Simulation summary

| compound | space group | case | functional | remark | result |
|---|---|---|---|---|---|
| HfBaF₆ | Cmme, orthorhombic | Al_Hf center | HSE | further charges may be stable | (0/-1) defect level above the top of the valence band 1.74 eV; (0/-1) defect level below the bottom of the conduction band 7.78 eV |
| Pa₂BaS₆ | P3̄1m, trigonal | - | r²SCAN+rVV10 | - | calculated minimum direct band gap 2.10 eV; calculated band gap including spin-orbit coupling 1.89 eV |
| Hf2Zr3TiN6 | C2/m | - | r²SCAN | - | formation energy from the elements -1.91 eV/atom |
| W₃V₂Nb | C2/m, monoclinic | - | r²SCAN | - | orbital-resolved DOS at E_F for Nb 4d (eV⁻¹ per Nb atom) 0.63; orbital-resolved DOS at E_F for V 3d (eV⁻¹ per V atom) 1.04; orbital-resolved DOS at E_F for W 5d (eV⁻¹ per W atom) 0.42 |
| In₃AgAs₂Se₂ | P4̄m2, tetragonal | - | HSE | - | calculated band gap 0.53 eV |
| (110) CrDyO₄ zircon surface | - | outermost layer 2 O, subsurface DyCr | r²SCAN | 4f moments left out | magnetization integrated within the sphere around each topmost Cr atom 0.40 μB |
| Ru₂CaSb₂ | I4/mmm, tetragonal | - | r²SCAN | - | density of states at the Fermi energy 0.32 per eV per atom |
| Cs₆U₅O₂₈As₄ | P1̄, triclinic | - | r²SCAN | - | Pugh's ductility index (B/G) 2.12; longitudinal speed of sound 3.23 km s⁻¹; sound velocity v_T (shear mode) 1.74 km s⁻¹; average elastic wave velocity v_m 1.94 km s⁻¹; Debye temperature T_D 217 K; minimum lattice thermal conductivity 0.52 W/(m K) |
| TiSe₃ | P2₁/m, monoclinic | - | HSE06 with spin–orbit coupling | - | Seebeck coefficient α (undoped, direction of maximum σ, T = 300 K) -392 uV/K; Seebeck coefficient α (undoped, direction of maximum σ, T = 600 K) -330 uV/K; Seebeck coefficient α (undoped, direction of maximum σ, T = 900 K) -307 uV/K; thermopower S at 300 K (undoped, direction of second-highest electrical conductivity) 800 uV/K; thermopower S at 600 K (undoped, direction of second-highest electrical conductivity) 435 uV/K; thermopower S at 900 K (undoped, direction of second-highest electrical conductivity) 314 uV/K |
| (NH4)2NbCl6 | Fm-3m | - | r²SCAN+rVV10 | - | N 2p electron count per atom (filled states) 4.2; centre of gravity of the occupied N 2p states with respect to the top of the valence band -9.98 eV; H 1s electron count per atom (filled states) 0.4; centre of gravity of the occupied H 1s states with respect to the top of the valence band -9.98 eV; Nb 4d electron count per atom (filled states) 3.2; centre of gravity of the occupied Nb 4d states with respect to the top of the valence band -4.14 eV |
| Pd₂V | Immm, orthorhombic | - | vdW-DF3-opt2 | - | DOS near E_F (about ±0.4 eV) 0.854 states/eV per atom |
| K2CuPt2O6 | C2/m | - | r²SCAN+U | - | volume 13.9 Å³/atom |